DFT results

Crystal, Space group, Case, Functional, Mean electron mass [m_e]
Fr2SiF6, Fm-3m, -, r2SCAN, 0.47
Li2MnSiO4, "Pc, No. 7", -, r2SCAN+U, 0.52
ZrSnS4, "Pmn21, No. 31", -, r2SCAN+rVV10, 0.52
Li4PmHo3Te8, "R-3m, No. 166", -, r2SCAN+rVV10, 0.42
C17H11ClO2, "P21, No. 4", -, r2SCAN+rVV10, 5.60
Li3LuAs2, "P-3m1, No. 164", -, r2SCAN, 0.36
Pb3O4, "Pbam, No. 55", at 9 GPa, PBEsol, 0.52
BaAs2O6, "C2/c, No. 15", uniaxially strained by -0.75% along [001], r2SCAN, 0.49